Formula & Space group & System & Theory & Result \\
\hline
TaWMoC2 & R3m & - & PET-OMat-S (machine-learned potential) & min. optical phonon freq. at Γ (imag. as negative) 93.84 1/cm \\
Rb2PtC2 & P-3m1 & - & WC & min. optical phonon freq. at Γ (imag. as negative) 41.45 1/cm \\
Ta3Ru2W & P4/mmm & - & DFT (PBEsol) & min. optical phonon freq. at Γ (imag. as negative) 81.37 1/cm; basal-plane resistivity due to electron-phonon scattering at room temperature 49.03 μΩ cm; ρc (phonon-limited, 300 K) 82.12 μΩ cm; λep 0.972; electron mean free path at room temperature 4.030 nm \\
TaWTi2 & F-43m & - & SevenNet-l3i5 (machine-learned potential) & min. optical phonon freq. at Γ (imag. as negative) 78.78 1/cm \\
YTlS2 & R-3m & - & DFT (PBEsol) & min. optical phonon freq. at Γ (imag. as negative) 50.79 1/cm; direction-averaged lattice contribution to the thermal conductivity at room temperature 2.196 W/m-K; κL perpendicular to c at room temperature 2.487 W/m-K; lattice contribution to the c-axis thermal conductivity at room temperature 1.611 W/m-K; direction-averaged lattice contribution to the thermal conductivity at room temperature with every element isotopically pure 2.204 W/m-K \\
TaWMoAl & F-43m & - & DFT (PBEsol) & min. optical phonon freq. at Γ (imag. as negative) 104.9 1/cm \\
SiC & P-6m2 & under biaxial strain of -1.5% in the (0001) plane, other dimensions fixed & DFT-LDA & min. optical phonon freq. at Γ (imag. as negative) 71.63 1/cm \\
hexagonal close-packed La & - & - & PET-OMat-S (machine-learned potential) & min. optical phonon freq. at Γ (imag. as negative) 14.01 1/cm \\
GaAl2Sb2As & I-4m2 & - & DFT (PBE) & min. optical phonon freq. at Γ (imag. as negative) 57.12 1/cm \\
CsO & Immm & - & DFT (PBEsol) & min. optical phonon freq. at Γ (imag. as negative) 69.71 1/cm \\
niccolite (NiAs) & - & +1.5% [0001] uniaxial strain, lateral dimensions fixed & DFT (PBEsol) & min. optical phonon freq. at Γ (imag. as negative) 115.3 1/cm \\
LiBGeO4 & I-4 & under 6 GPa & DFT (PBEsol) & min. optical phonon freq. at Γ (imag. as negative) 237.7 1/cm; direction-averaged lattice contribution to the thermal conductivity at room temperature 24.25 W/m-K; κL perpendicular to c at room temperature 24.05 W/m-K; lattice contribution to the c-axis thermal conductivity at room temperature 24.63 W/m-K; direction-averaged lattice contribution to the thermal conductivity at room temperature with every element isotopically pure 25.22 W/m-K \\
ordered Mg0.5Zn0.5Se & P3m1 & - & PET-MAD-S 1.6 (machine-learned potential) & min. optical phonon freq. at Γ (imag. as negative) 56.40 1/cm; direction-averaged lattice contribution to the thermal conductivity at room temperature 14.86 W/m-K; κL perpendicular to c at room temperature 15.63 W/m-K; lattice contribution to the c-axis thermal conductivity at room temperature 13.32 W/m-K; direction-averaged lattice contribution to the thermal conductivity at room temperature with every element isotopically pure 16.03 W/m-K \\
AgCuCoSn & F-43m & - & MACE-MPA-0 (machine-learned potential) & min. optical phonon freq. at Γ (imag. as negative) 110.6 1/cm \\
AlNbC2 & P-6m2 & - & DFT (r2SCAN) & min. optical phonon freq. at Γ (imag. as negative) 234.1 1/cm \\
RuIrCuAl & P4mm & - & DFT (r2SCAN) & min. optical phonon freq. at Γ (imag. as negative) 148.6 1/cm \\